{"formula": "SeSn", "sg": "P21/m", "experimental value": "SeSn (orthorhombic, Pnma): band gap 0.9 eV", "xc": "CAM-B3LYP", "calculated band gap [eV]": 3.0}
{"formula": "spinel CdIn2O4", "sg": "Fd-3m", "xc": "DFT-HSE06", "calculated band gap [eV]": 2.5}
{"formula": "MoNbO8Ti2", "sg": "C222", "case": "-4.5% biaxial strain in (001), no Poisson relaxation", "xc": "DFT-PBEsol", "calculated band gap [eV]": 0.0}
{"formula": "1T-MoS2", "sg": "P-3m1", "case": "P = 4 GPa", "xc": "HSE06+D3(BJ)", "calculated band gap [eV]": 0.0}
{"formula": "Pd3PtAu4", "sg": "I4/mmm", "xc": "DFT-r2SCAN", "calculated band gap [eV]": 0.0}
{"formula": "FeNbPt14", "sg": "P4/mmm", "xc": "DFT-r2SCAN", "calculated band gap [eV]": 0.0}
{"formula": "InSe6Y3", "sg": "Cmc21", "xc": "DFT-HSE06", "calculated band gap [eV]": 2.3}
{"formula": "GaLaSe2", "sg": "Pmn21", "xc": "HISS", "calculated band gap [eV]": 2.4}